Computed values

| formula | symmetry | case | theory | remark | result | experiment |
|---|---|---|---|---|---|---|
| tetragonal zircon bismuth vanadate | - | uniaxial [001] strain of +3% | hybrid DFT (HSE06) | - | calculated band gap 3.68 eV | - |
| Ca₂FeCo₃Si₂P₂ | C2, no. 5 | biaxially strained by -1.2% in the (001) plane | DFT (r2SCAN) | - | lowest optical phonon at the zone centre (negative if imaginary) 177.9 cm⁻¹ | - |
| Ba₂BiBr | R3̄m, no. 166 | fixed Ba₂BiI cell | DFT (r2SCAN) | - | bulk modulus 15 GPa | - |
| SrMg₂Au₃ | Cmcm, no. 63 | - | DFT (r2SCAN) | - | states at the Fermi level per eV per atom of its element (Sr 4d) 0.61; states at the Fermi level per eV per atom of its element (Au 5d) 0.044 | - |
| Sr2AgZnF8 | P-1 | - | r²SCAN shifted to the HSE06 gap | - | onset of direct absorption at 1 per μm 3.74 eV; calculated onset above band gap 0.68 eV; onset of direct absorption at 10 per μm 5.00 eV; direct absorption at 589 nm 0.00 per μm; efficiency of an ideal solar cell 0.5 μm thick by direct absorption 0.3 % | - |
| film of LaGe on InGaP₂ (110) | - | - | r²SCAN with HSE06 band edges | this method failed its lab check | electron barrier 0.76 eV; hole barrier 0.97 eV | - |
| NaYP₂O₇ (sodium yttrium pyrophosphate) | P2₁, no. 4 | - | DFT (r2SCAN) | signs depend on the cell's orientation | Pockels coefficient (r63) 0.06 pm/V; Pockels coefficient (r52) 0.03 pm/V | - |
| CaAgZn2Al | Imm2 | - | MACE-MPA-0 (machine-learned potential) | - | lowest optical phonon at the zone centre (negative if imaginary) 79.46 cm⁻¹ | - |
| CsPdRhF₆ | Imma, no. 74 | - | DFT (r2SCAN) | - | energy above hull 0.0 meV/atom; cohesive energy 3.74 eV/atom; density 4.98 g/cm³ | CsPdRhF6 (cubic, Fd-3m): density = 5.02 g/cm³ (X-ray) |
| MgSnSb | Cm, no. 8 | - | r²SCAN+rVV10 | - | states at the Fermi level 0.034 per eV per atom | - |
| Y2NS | R3m | - | DFT (r2SCAN) | - | unscreened plasma energy of free electrons 2.61 eV; least unscreened plasma energy over polarisations 1.83 eV; lowest plasmon 0.86 eV; interband onset 1.15 eV; width of clear window above plasmon 0.29 eV; sunlight absorbed by an opaque piece 69 % | - |
| NaCaCdSb | F4̄3m, no. 216 | - | PET-OMAD-S (machine-learned potential) | - | lowest optical phonon at the zone centre (negative if imaginary) 70.72 cm⁻¹ | - |
| PbGd2O2 | I4/mmm | - | hybrid DFT (HSE06) | - | calculated band gap 0.00 eV | - |
| BaMg₁₁Pd | C2/m, no. 12 | - | DFT (r2SCAN) | - | elastic constant (C11) 74.0 GPa; elastic constant (C12) 19.1 GPa; elastic constant (C13) 22.2 GPa; elastic constant (C22) 68.0 GPa; elastic constant (C23) 32.0 GPa; elastic constant (C33) 59.8 GPa | - |
| CeCoSiN | P4/nmm | - | DFT (r2SCAN) | - | volume 14.2 Å³ per atom | - |
| La₂SiTe | P6₃/mmc, no. 194 | - | r²SCAN+rVV10 | - | nearest neighbours (La–Si) 3.07 Å; nearest neighbours (La–Te) 3.35 Å | - |